Calculated properties

| formula | symmetry | case | theory | remark | result |
|---|---|---|---|---|---|
| BN0.625P0.375 | P63/mmc | random alloy | HSE06 hybrid DFT | The cell didn't keep the structure that is given, since its atoms moved up to 1.5 Å from their sites, the atoms of one kind of site moved 0.48 Å together and it was strained by 20%, so its values are those of a distorted form | computed band gap with SOC 2.91 eV |
| Pd4InSb | Pnma | - | r2SCAN meta-GGA | - | volume 17.2 A^3/atom |
| CdAl4P4Te | R3m | +2% uniaxial strain along [11-20], other dimensions held | DFT (PBEsol) | - | energy relative to the unstrained structure 3.522 meV per atom; uniaxial stress σ (positive in tension) 2.462 GPa |
| orthorhombic PtRhW | Imm2, no. 44 | - | r2SCAN meta-GGA | - | average QTAIM charge of W 1.06 e; average QTAIM charge of Rh -0.36 e; average QTAIM charge of Pt -0.71 e |
| tetragonal Ta$_3$B$_2$ | P4/mbm, no. 127 | neutral V$_\text{B}$, B-rich growth conditions | r2SCAN meta-GGA | - | unrelaxed formation energy E$_f$ 3.79 eV; ΔM$_{tot}$ 0.0 μ_B |
| tetragonal Zr$_4$O$_5$N$_2$ | I4cm, no. 108 | - | r2SCAN meta-GGA | - | E(VB) − E(VB−1) 0.00 eV |
| tetragonal Ga$_3$Fe | P4$_2$/mnm, no. 136 | In$_\text{Ga}$ (3-fold site), site fraction 1/24 | vdW-DF3-opt2 | doubtful: it includes the strain energy of another functional's geometry | substitutional energy 0.58 eV |
| triclinic V$_3$NaS$_6$ | P$\bar{1}$, no. 2 | double counting: fixed, bands: pbesol, kelvin: 600 | PBEsol+DMFT at 600 K with a fixed double counting, paramagnetic | - | band gap of the paramagnetic state from DMFT 0.0 eV; m*/m$_{band}$ (DMFT) 1.81; Sommerfeld coefficient γ per formula unit from DMFT 52.1 mJ/(mol K²); DMFT long-time local moment along one axis in the paramagnetic state, maximum over sites 0.77 μ_B; largest equal-time local moment along one axis in DMFT 1.95 μ_B |
| double perovskite Sr2AlTaO6 | Fm-3m | - | vdW-DF3-opt2 | - | electron band mass 0.82 m0 |
| tetragonal In$_3$Pd$_4$CaSr$_2$ | P$\bar{4}$m2, no. 115 | - | r2SCAN meta-GGA | - | real part of the dielectric function at 633 nm -8.5; imaginary permittivity ε″ at 633 nm 9.9 |
| HfNiGe | Pnma | - | PET-OMat-S (machine-learned potential) | - | E$_{form}$ -0.72 eV/atom |
| orthorhombic Ni$_2$La$_3$SrO$_8$ | Amm2, no. 38 | - | HSE06 hybrid DFT | - | magnitude of the largest Ni magnetic moment within atomic spheres 1.59 μ_B; magnitude of the largest O magnetic moment within atomic spheres 0.10 μ_B |
| Ba2SH2 | P-3m1 | - | DFT-LDA | - | bulk elastic modulus 40 GPa |
| As$_2$O$_3$ | - | neutral V$_\text{O}$ (site 2 of 3) in a sheet, 20 atoms/cell | r2SCAN meta-GGA | - | E$_{vac}$ − E$_{CBM}$ 2.47 eV |
| Hf2ZrNi2 | P4/mbm | - | r2SCAN meta-GGA | - | perceptual lightness L* 82; CIE a* -3; b* 8; C* 8 |
| monoclinic TiPu$_2$Na$_3$S$_6$ | C2/m, no. 12 | - | r2SCAN meta-GGA | - | E above hull 32 meV per atom; atomisation energy per atom 4.47 eV/atom; ρ$_{calc}$ 4.99 g/cm^3; DFT+SOC formation energy -1.782 eV/atom |